Computed values

RuO2 (P42/mnm)
functional: MACE-MPA-0 (a learned potential that was trained on PBE), at its own relaxed structure and not DFT's
formation energy: -0.93 eV per atom
experimental value: formation enthalpy -306 kJ/mol (tetragonal, 298 K)

orthorhombic GaAlGeO5 (Pnnm)
functional: r²SCAN
formation energy: -2.29 eV per atom

Rb3ScU2S6 (C2/m)
functional: r2SCAN+rVV10
formation energy: -1.83 eV per atom

tetragonal CuMnVSe4 (P4122)
functional: r2SCAN+rVV10
formation energy: -0.73 eV per atom